Ba4La3Ge13 (space group No. 63) was studied in r²SCAN, where its crystallographic density Dx equals 5.94 g/cm³, its cohesive energy (E_coh) equals 4.18 eV atom⁻¹ and its density of states at the Fermi level equals 0.321 per eV per atom. Nb2V3Ru3 (space group No. 65) was studied in r²SCAN, where its crystallographic density Dx equals 9.174 g/cm³, its mean nearest-neighbour (NN) spacing equals 2.648 angstrom, its a equals 6.168 angstrom, its unit-cell parameter b equals 8.669 angstrom, its cell parameter along the c axis equals 4.346 angstrom and its average distance between V and its 8 nearest neighbours equals 2.657 angstrom. ZnSc4N3 (space group No. 194) was studied in r²SCAN, where its crystallographic density Dx equals 4.39 g/cm³, its formation energy with respect to competing phases equals 68 meV per atom, its cohesive energy (E_coh) equals 5.66 eV atom⁻¹ and its density of states at the Fermi level equals 0.38 per eV per atom. Within r²SCAN, Sn3SeTe2 (space group No. 139) is found to have a crystallographic density Dx of 6.231 g/cm³, a mean nearest-neighbour (NN) spacing of 3.070 angstrom, an a of 4.431 angstrom, a cell parameter along the c axis of 18.74 angstrom and a mean bond length between the Sn site and its 6 nearest neighbours of 3.131 angstrom. Ca2Pd12Cd2BN (space group P-4m2) was studied in r²SCAN, where its crystallographic density Dx equals 9.63 g/cm³, its formation energy with respect to competing phases equals 111 meV per atom, its cohesive energy (E_coh) equals 4.12 eV atom⁻¹ and its density of states at the Fermi level equals 0.18 per eV per atom. Within r2SCAN+U, Mg7VO8 (space group No. 47) is found to have a crystallographic density Dx of 3.85 g/cm³ and a formation energy with respect to competing phases of 3 meV per atom. Sc4FeZn3 (space group P4/mmm) was studied in r²SCAN, where its crystallographic density Dx equals 4.97 g/cm³. RhGa8 (space group No. 12) was studied in r²SCAN, where its crystallographic density Dx equals 7.11 g/cm³, its cohesive energy (E_coh) equals 3.26 eV atom⁻¹ and its density of states at the Fermi level equals 0.334 per eV per atom. Within GGA-PBEsol, Pb5Zr2Ti3O15 (space group No. 25) is found to have a crystallographic density Dx of 7.92 g/cm³ and a formation energy with respect to competing phases of 25 meV per atom. Within r²SCAN, Ti2VCoZnSi (space group No. 63) is found to have a crystallographic density Dx of 5.95 g/cm³, a formation energy with respect to competing phases of 87 meV per atom, a cohesive energy (E_coh) of 4.60 eV atom⁻¹ and a density of states at the Fermi level of 0.55 per eV per atom. Ga0.08Si0.23Te0.69 glass was studied in r2SCAN+rVV10 (remark: a learned potential made the glass), where its dens. equals 4.712 g/cm³, its modulus of elasticity equals 19.119 GPa, its average CN equals 2.730, its mean bond distance equals 2.591 angstrom and its ΔEf equals -0.034 eV atom⁻¹. CaZn2Ge2 (space group No. 139) was studied in GGA-PBEsol, where its crystallographic density Dx equals 5.57 g/cm³, its formation energy with respect to competing phases equals 15 meV per atom and its density of states at the Fermi level equals 0.31 per eV per atom. CoRh2Se2S2 (space group No. 74) was studied in r²SCAN, where its crystallographic density Dx equals 6.755 g/cm³, its mean nearest-neighbour (NN) spacing equals 2.240 angstrom, its a equals 6.925 angstrom, its unit-cell parameter b equals 7.009 angstrom, its cell parameter along the c axis equals 9.862 angstrom and its average distance between S and its 4 nearest neighbours equals 2.332 angstrom. Sc3MnC4 (space group No. 71) was studied in r²SCAN, where its crystallographic density Dx equals 4.33 g/cm³, its formation energy with respect to competing phases equals -32 meV per atom, its cohesive energy (E_coh) equals 6.27 eV atom⁻¹ and its density of states at the Fermi level equals 0.25 per eV per atom. Within r²SCAN, In7V8WO28 (space group No. 5) is found to have a crystallographic density Dx of 5.25 g/cm³, a formation energy with respect to competing phases of 70 meV per atom, a cohesive energy (E_coh) of 5.46 eV atom⁻¹ and a density of states at the Fermi level of 0.12 per eV per atom. BaCuSbF (space group No. 129) was studied in r2SCAN+rVV10, where its crystallographic density Dx equals 6.33 g/cm³, its formation energy with respect to competing phases equals 36 meV per atom, its cohesive energy (E_coh) equals 4.41 eV atom⁻¹ and its density of states at the Fermi level equals 0.32 per eV per atom. LiMgPtBi (space group F-43m) was studied in GGA-PBEsol, where its crystallographic density Dx equals 9.949 g/cm³, its mean nearest-neighbour (NN) spacing equals 2.868 angstrom, its a equals 6.624 angstrom and its mean bond length between the Bi site and its 8 nearest neighbours equals 2.868 angstrom. Within r²SCAN, FrBiBr6 (space group R-3) (remark: doubtful: two programs disagree under PBEsol) is found to have a crystallographic density Dx of 5.041 g/cm³. Cs4MgAl6F24 (space group No. 166) was studied in r2SCAN+rVV10, where its crystallographic density Dx equals 3.89 g/cm³, its formation energy with respect to competing phases equals 22 meV per atom and its cohesive energy (E_coh) equals 5.14 eV atom⁻¹. Within r2SCAN+rVV10, YAu3S3 (space group R-3) is found to have a crystallographic density Dx of 7.75 g/cm³, a formation energy with respect to competing phases of 190 meV per atom and a cohesive energy (E_coh) of 4.29 eV atom⁻¹. Within HSE, Mg3S2Se (space group No. 44) is found to have a crystallographic density Dx of 2.514 g/cm³ and a mean nearest-neighbour (NN) spacing of 2.469 angstrom. Within r²SCAN, Ca2Pd3 (space group Cmce) is found to have a crystallographic density Dx of 6.28 g/cm³, a formation energy with respect to competing phases of 9 meV per atom, a cohesive energy (E_coh) of 3.98 eV atom⁻¹ and a density of states at the Fermi level of 0.25 per eV per atom. Within GGA-PBEsol, Zr2VAl3 (space group No. 166) ((0001)-layered antiferromagnetic order) is found to have a crystallographic density Dx of 5.017 g/cm³ and a mean nearest-neighbour (NN) spacing of 2.777 angstrom. Nb8Mo6FeNi (space group No. 69) was studied in GGA-PBEsol, where its crystallographic density Dx equals 9.452 g/cm³, its mean nearest-neighbour (NN) spacing equals 2.691 angstrom, its a equals 6.369 angstrom, its unit-cell parameter b equals 8.913 angstrom, its cell parameter along the c axis equals 17.75 angstrom and its average distance between Fe and its 8 nearest neighbours equals 2.705 angstrom. Within GGA-PBEsol, Sn2AsTe (space group No. 166) is found to have a crystallographic density Dx of 6.82 g/cm³, a formation energy with respect to competing phases of 30 meV per atom and a density of states at the Fermi level of 0.58 per eV per atom. Within r2SCAN+rVV10, Sr2Be2Al2O7 (space group No. 166) is found to have a crystallographic density Dx of 3.11 g/cm³, a formation energy with respect to competing phases of 106 meV per atom and a cohesive energy (E_coh) of 6.11 eV atom⁻¹. wolframite-type InVO4 (space group No. 13) was studied in r²SCAN, where its crystallographic density Dx equals 5.79 g/cm³, its formation energy with respect to competing phases equals 57 meV per atom and its cohesive energy (E_coh) equals 5.30 eV atom⁻¹. In experiments on InVO4 (phase not stated), the density is 4.61 g/cm³ (crystalline phase). CeRhAl4Si2 (space group No. 123) was studied in r²SCAN, where its crystallographic density Dx equals 4.74 g/cm³, its formation energy with respect to competing phases equals -51 meV per atom, its cohesive energy (E_coh) equals 4.81 eV atom⁻¹ and its density of states at the Fermi level equals 0.31 per eV per atom. Pt2ZrSe4 (space group No. 11) was studied in r2SCAN+rVV10, where its crystallographic density Dx equals 9.43 g/cm³, its formation energy with respect to competing phases equals 37 meV per atom, its cohesive energy (E_coh) equals 5.01 eV atom⁻¹ and its density of states at the Fermi level equals 0.00 per eV per atom. Ge0.41Se0.59 glass was studied in r2SCAN+rVV10 (remark: a learned potential made the glass), where its mass density ρm equals 4.48 g/cm³. Within r2SCAN+rVV10, DySb3S6 (space group No. 11) is found to have a crystallographic density Dx of 5.09 g/cm³ and a formation energy with respect to competing phases of 48 meV per atom. Within r²SCAN, glassy Fe0.67Co0.21B0.12 (remark: a learned potential made the glass) is found to have a dens. of 7.688 g/cm³, an average CN of 12.41, a mean bond distance of 2.509 angstrom and a ΔEf of 0.052 eV atom⁻¹.